crystal & symmetry & case & method & remark & result \\
\hline
antifluorite lithium telluride & #225 & hole carriers & HSE06 with spin–orbit coupling & - & Seebeck coefficient at 300 K (doping 1e+18 per cm³) 509 μV/K; Seebeck coefficient at 300 K (doping 1e+19 per cm³) 313 μV/K; Seebeck coefficient at 300 K (doping 1e+20 per cm³) 137 μV/K; Seebeck coefficient at 300 K (doping 1e+21 per cm³) 41 μV/K \\
Mg2SrO3 & #71 & electrons in the conduction band & r2SCAN with spin–orbit coupling & - & Seebeck coefficient at 300 K (doping 1e+18 per cm³) -385 μV/K; Seebeck coefficient at 300 K (doping 1e+19 per cm³) -196 μV/K; Seebeck coefficient at 300 K (doping 1e+20 per cm³) -61 μV/K \\
SiO2 (silica) & #9 & hole carriers & HSE06 with spin–orbit coupling & - & Seebeck coefficient at 300 K (doping 1e+18 per cm³) 732 μV/K; Seebeck coefficient at 300 K (doping 1e+19 per cm³) 534 μV/K; Seebeck coefficient at 300 K (doping 1e+20 per cm³) 338 μV/K; Seebeck coefficient at 300 K (doping 1e+21 per cm³) 151 μV/K \\
WO3 (tungsten(VI) oxide) & #113 & electrons in the conduction band & r2SCAN with spin–orbit coupling & - & Seebeck coefficient at 300 K (doping 1e+18 per cm³) -495 μV/K; Seebeck coefficient at 300 K (doping 1e+19 per cm³) -302 μV/K; Seebeck coefficient at 300 K (doping 1e+20 per cm³) -136 μV/K; Seebeck coefficient at 300 K (doping 1e+21 per cm³) -20 μV/K \\
CuMg2Ca2P3 & #194 & hole carriers & HSE06 with spin–orbit coupling & - & Seebeck coefficient at 300 K (doping 1e+18 per cm³) 492 μV/K; Seebeck coefficient at 300 K (doping 1e+19 per cm³) 297 μV/K; Seebeck coefficient at 300 K (doping 1e+20 per cm³) 119 μV/K; Seebeck coefficient at 300 K (doping 1e+21 per cm³) 14 μV/K \\
Sr5Sb3F & #140 & electrons in the conduction band & HSE06 with spin–orbit coupling & - & Seebeck coefficient at 300 K (doping 1e+18 per cm³) -496 μV/K; Seebeck coefficient at 300 K (doping 1e+19 per cm³) -301 μV/K; Seebeck coefficient at 300 K (doping 1e+20 per cm³) -129 μV/K; Seebeck coefficient at 300 K (doping 1e+21 per cm³) -35 μV/K \\
Cu4CaAs2 & #166 & hole carriers & HSE06 with spin–orbit coupling & - & Seebeck coefficient at 300 K (doping 1e+18 per cm³) -12 μV/K; Seebeck coefficient at 300 K (doping 1e+19 per cm³) -12 μV/K; Seebeck coefficient at 300 K (doping 1e+20 per cm³) -13 μV/K; Seebeck coefficient at 300 K (doping 1e+21 per cm³) -12 μV/K \\
pyrochlore lanthanum hafnate & - & hole carriers & HSE06 with spin–orbit coupling & - & Seebeck coefficient at 300 K (doping 1e+18 per cm³) 564 μV/K; Seebeck coefficient at 300 K (doping 1e+19 per cm³) 368 μV/K; Seebeck coefficient at 300 K (doping 1e+20 per cm³) 190 μV/K; Seebeck coefficient at 300 K (doping 1e+21 per cm³) 103 μV/K \\
wurtzite aluminum antimonide & - & electrons in the conduction band & HSE06 with spin–orbit coupling & - & Seebeck coefficient at 300 K (doping 1e+18 per cm³) -592 μV/K; Seebeck coefficient at 300 K (doping 1e+19 per cm³) -396 μV/K; Seebeck coefficient at 300 K (doping 1e+20 per cm³) -212 μV/K; Seebeck coefficient at 300 K (doping 1e+21 per cm³) -61 μV/K \\
In2TeSe2 & #12 & hole carriers & r2SCAN with spin–orbit coupling & The undoped crystal's own electrons and holes change the coefficient by 10 μV/K or more up to 10¹⁸ per cm³ at 600 K and up to 10¹⁹ at 900 K, and the second set's often at heavier doping and lower temperature too. Those values, of which some even have their sign reversed, hang on the gap, and on giving electrons and holes the same relaxation time. r2SCAN usually makes a gap too narrow. HSE06 gives these bands a gap of 0.91 eV & Seebeck coefficient at 300 K (doping 1e+18 per cm³) 534 μV/K; Seebeck coefficient at 300 K (doping 1e+19 per cm³) 336 μV/K; Seebeck coefficient at 300 K (doping 1e+20 per cm³) 139 μV/K \\
Ga2ZnTe3Se & #1 & hole carriers & HSE06 with spin–orbit coupling & - & Seebeck coefficient at 300 K (doping 1e+18 per cm³) 390 μV/K; Seebeck coefficient at 300 K (doping 1e+19 per cm³) 208 μV/K; Seebeck coefficient at 300 K (doping 1e+20 per cm³) 95 μV/K; Seebeck coefficient at 300 K (doping 1e+21 per cm³) 38 μV/K \\
ZnCaSi3O8 & #2 & hole carriers & HSE06 with spin–orbit coupling & The holes are so heavy that they may hop rather than move in bands, which the calculation assumes & Seebeck coefficient at 300 K (doping 1e+18 per cm³) 724 μV/K; Seebeck coefficient at 300 K (doping 1e+19 per cm³) 526 μV/K; Seebeck coefficient at 300 K (doping 1e+20 per cm³) 328 μV/K; Seebeck coefficient at 300 K (doping 1e+21 per cm³) 138 μV/K \\
TiPtSr2O6 & #87 & electrons in the conduction band & HSE06 with spin–orbit coupling & - & Seebeck coefficient at 300 K (doping 1e+18 per cm³) -534 μV/K; Seebeck coefficient at 300 K (doping 1e+19 per cm³) -337 μV/K; Seebeck coefficient at 300 K (doping 1e+20 per cm³) -154 μV/K; Seebeck coefficient at 300 K (doping 1e+21 per cm³) -56 μV/K \\
Mg2TeSe & #122 & electrons in the conduction band & HSE06 with spin–orbit coupling & - & Seebeck coefficient at 300 K (doping 1e+18 per cm³) -284 μV/K; Seebeck coefficient at 300 K (doping 1e+19 per cm³) -114 μV/K; Seebeck coefficient at 300 K (doping 1e+20 per cm³) -37 μV/K \\
C14H18CdO12S2 & P-1 & electrons & HSE06 with spin–orbit coupling & - & Seebeck coefficient at 300 K (doping 1e+18 per cm³) -635 μV/K; Seebeck coefficient at 300 K (doping 1e+19 per cm³) -436 μV/K; Seebeck coefficient at 300 K (doping 1e+20 per cm³) -240 μV/K; Seebeck coefficient at 300 K (doping 1e+21 per cm³) -64 μV/K \\
TiAl2CaO6 & #15 & hole carriers & r2SCAN with spin–orbit coupling & The holes are so heavy that they may hop rather than move in bands, which the calculation assumes & Seebeck coefficient at 300 K (doping 1e+18 per cm³) 750 μV/K; Seebeck coefficient at 300 K (doping 1e+19 per cm³) 552 μV/K; Seebeck coefficient at 300 K (doping 1e+20 per cm³) 354 μV/K; Seebeck coefficient at 300 K (doping 1e+21 per cm³) 159 μV/K \\
Ga3CuP2Se2 & #115 & hole carriers & HSE06 with spin–orbit coupling & - & Seebeck coefficient at 300 K (doping 1e+18 per cm³) 492 μV/K; Seebeck coefficient at 300 K (doping 1e+19 per cm³) 305 μV/K; Seebeck coefficient at 300 K (doping 1e+20 per cm³) 154 μV/K; Seebeck coefficient at 300 K (doping 1e+21 per cm³) 57 μV/K \\
PbS2 & I4/mcm & holes & HSE06 with spin–orbit coupling & - & Seebeck coefficient at 300 K (doping 1e+18 per cm³) 268 μV/K; Seebeck coefficient at 300 K (doping 1e+19 per cm³) 105 μV/K; Seebeck coefficient at 300 K (doping 1e+20 per cm³) 26 μV/K \\
Y6Ge3S14 & #143 & electrons in the conduction band & HSE06 with spin–orbit coupling & - & Seebeck coefficient at 300 K (doping 1e+18 per cm³) -571 μV/K; Seebeck coefficient at 300 K (doping 1e+19 per cm³) -374 μV/K; Seebeck coefficient at 300 K (doping 1e+20 per cm³) -188 μV/K; Seebeck coefficient at 300 K (doping 1e+21 per cm³) -45 μV/K \\
Au2HgF8 & #124 & hole carriers & HSE06 with spin–orbit coupling & - & Seebeck coefficient at 300 K (doping 1e+18 per cm³) 687 μV/K; Seebeck coefficient at 300 K (doping 1e+19 per cm³) 490 μV/K; Seebeck coefficient at 300 K (doping 1e+20 per cm³) 298 μV/K; Seebeck coefficient at 300 K (doping 1e+21 per cm³) 141 μV/K \\
CuSbAs2 & #122 & electrons in the conduction band & HSE06 with spin–orbit coupling & - & Seebeck coefficient at 300 K (doping 1e+18 per cm³) -15 μV/K; Seebeck coefficient at 300 K (doping 1e+19 per cm³) -43 μV/K; Seebeck coefficient at 300 K (doping 1e+20 per cm³) -90 μV/K; Seebeck coefficient at 300 K (doping 1e+21 per cm³) -37 μV/K \\
Bi2Ge3Te6 & #160 & electrons in the conduction band & r2SCAN with spin–orbit coupling & The undoped crystal's own electrons and holes change the coefficient by 10 μV/K or more up to 10²⁰ per cm³ at 300 K, up to 10²⁰ at 600 K and up to 10²¹ at 900 K, and the second set's often at heavier doping and lower temperature too. Those values hang on the overlap, and on giving electrons and holes the same relaxation time. r2SCAN can close a real gap. HSE06 gives these bands no gap & Seebeck coefficient at 300 K (doping 1e+18 per cm³) -9 μV/K; Seebeck coefficient at 300 K (doping 1e+19 per cm³) -17 μV/K; Seebeck coefficient at 300 K (doping 1e+20 per cm³) -74 μV/K; Seebeck coefficient at 300 K (doping 1e+21 per cm³) -38 μV/K \\
AgIrS2O8 & #12 & hole carriers & r2SCAN with spin–orbit coupling & - & Seebeck coefficient at 300 K (doping 1e+18 per cm³) 746 μV/K; Seebeck coefficient at 300 K (doping 1e+19 per cm³) 547 μV/K; Seebeck coefficient at 300 K (doping 1e+20 per cm³) 349 μV/K; Seebeck coefficient at 300 K (doping 1e+21 per cm³) 151 μV/K \\
C11H8Cl2N2OZn & #15 & electrons in the conduction band & r2SCAN with spin–orbit coupling & The electrons are so heavy that they may hop rather than move in bands, which the calculation assumes & Seebeck coefficient at 300 K (doping 1e+18 per cm³) -660 μV/K; Seebeck coefficient at 300 K (doping 1e+19 per cm³) -461 μV/K; Seebeck coefficient at 300 K (doping 1e+20 per cm³) -265 μV/K \\
BaCu4S3 & Cmcm & electrons & HSE06 with spin–orbit coupling & - & Seebeck coefficient at 300 K (doping 1e+18 per cm³) -364 μV/K; Seebeck coefficient at 300 K (doping 1e+19 per cm³) -178 μV/K; Seebeck coefficient at 300 K (doping 1e+20 per cm³) -54 μV/K \\
Nb2Li6O7 & #2 & hole carriers & r2SCAN with spin–orbit coupling & The undoped crystal's own electrons and holes change the coefficient by 10 μV/K or more up to 10¹⁹ per cm³ at 600 K and up to 10²⁰ at 900 K, and the second set's often at heavier doping and lower temperature too. Those values hang on the gap, and on giving electrons and holes the same relaxation time. r2SCAN usually makes a gap too narrow. HSE06 gives these bands a gap of 1.28 eV & Seebeck coefficient at 300 K (doping 1e+18 per cm³) 668 μV/K; Seebeck coefficient at 300 K (doping 1e+19 per cm³) 471 μV/K; Seebeck coefficient at 300 K (doping 1e+20 per cm³) 274 μV/K; Seebeck coefficient at 300 K (doping 1e+21 per cm³) 98 μV/K \\
α-AgGaO2 & R-3m & electrons & r2SCAN with spin–orbit coupling & The undoped crystal's own electrons and holes change the coefficient by 10 μV/K or more up to 10¹⁸ per cm³ at 900 K, and the second set's often at heavier doping and lower temperature too. Those values hang on the gap, and on giving electrons and holes the same relaxation time. r2SCAN usually makes a gap too narrow. HSE06 gives these bands a gap of 2.01 eV & Seebeck coefficient at 300 K (doping 1e+18 per cm³) -367 μV/K; Seebeck coefficient at 300 K (doping 1e+19 per cm³) -180 μV/K; Seebeck coefficient at 300 K (doping 1e+20 per cm³) -54 μV/K \\
CaAlO4B & #37 & hole carriers & HSE06 with spin–orbit coupling & The holes are so heavy that they may hop rather than move in bands, which the calculation assumes & Seebeck coefficient at 300 K (doping 1e+18 per cm³) 748 μV/K; Seebeck coefficient at 300 K (doping 1e+19 per cm³) 550 μV/K; Seebeck coefficient at 300 K (doping 1e+20 per cm³) 352 μV/K; Seebeck coefficient at 300 K (doping 1e+21 per cm³) 157 μV/K \\
La2SnO5 & Pnma & holes & r2SCAN with spin–orbit coupling & The holes are so heavy that they may hop rather than move in bands, which the calculation assumes & Seebeck coefficient at 300 K (doping 1e+18 per cm³) 749 μV/K; Seebeck coefficient at 300 K (doping 1e+19 per cm³) 550 μV/K; Seebeck coefficient at 300 K (doping 1e+20 per cm³) 352 μV/K; Seebeck coefficient at 300 K (doping 1e+21 per cm³) 152 μV/K \\
Li2Nb4O11 & C2/m & holes & HSE06 with spin–orbit coupling & The holes are so heavy that they may hop rather than move in bands, which the calculation assumes & Seebeck coefficient at 300 K (doping 1e+18 per cm³) 740 μV/K; Seebeck coefficient at 300 K (doping 1e+19 per cm³) 542 μV/K; Seebeck coefficient at 300 K (doping 1e+20 per cm³) 342 μV/K; Seebeck coefficient at 300 K (doping 1e+21 per cm³) 128 μV/K \\
Cu(C4H4N2)(SCN) & P21 & holes & r2SCAN with spin–orbit coupling & - & Seebeck coefficient at 300 K (doping 1e+18 per cm³) 682 μV/K; Seebeck coefficient at 300 K (doping 1e+19 per cm³) 484 μV/K; Seebeck coefficient at 300 K (doping 1e+20 per cm³) 288 μV/K; Seebeck coefficient at 300 K (doping 1e+21 per cm³) 105 μV/K \\
As2SO6 & #18 & electrons in the conduction band & r2SCAN with spin–orbit coupling & - & Seebeck coefficient at 300 K (doping 1e+18 per cm³) -626 μV/K; Seebeck coefficient at 300 K (doping 1e+19 per cm³) -430 μV/K; Seebeck coefficient at 300 K (doping 1e+20 per cm³) -251 μV/K; Seebeck coefficient at 300 K (doping 1e+21 per cm³) -113 μV/K \\